{"compound": "NbFeAgLiO5", "space_group": "Cmc2_1, no. 36", "method": "HSE06", "calculated direct band gap [eV]": 2.86}
{"compound": "AgSbTeO6", "space_group": "P-31c, no. 163", "method": "r2SCAN", "minimum Te–O interatomic distance [Å]": 1.95, "minimum Sb–O interatomic distance [Å]": 2.00, "minimum Ag–O interatomic distance [Å]": 2.49}
{"compound": "Mg2C3", "space_group": "Pnnm", "system": "-1.2% biaxial strain in the (001) plane", "method": "PBEsol", "strain energy E_s [meV/atom]": 2.246, "mean in-plane stress (negative in compression) [GPa]": -2.339}
{"compound": "Al4Au3AgS2Te6", "space_group": "P1, no. 1", "method": "PET-OMAD-S+D3(BJ) (machine-learned potential)", "remark": "doubtful: the cell and its end members may not have kept one structure", "alloy formation enthalpy from the P1 parent compounds Ag2Al2STe3 and Au2Al2STe3 [meV/atom]": 19.57}
{"compound": "rock-salt lead polonide(111)", "system": "terminated by half a layer of Pb, with Po beneath, from the bulk band edges", "method": "r²SCAN+rVV10", "surface ionization potential [eV]": 4.26}
{"compound": "PdPt6Sb2", "space_group": "Immm", "method": "r2SCAN", "cell volume per atom [Å³ per atom]": 17.4}
{"compound": "AlCo3Fe2", "space_group": "Cmmm, no. 65", "method": "r2SCAN", "wavelength of the reflectance dip [nm]": 410, "dip reflectance [%]": 52}
{"compound": "GeSiO4", "space_group": "P3121", "system": "(0001) surface, ending in O over Si, from the bulk band edges", "method": "r2SCAN", "surface electron affinity (EA) [eV]": 3.78}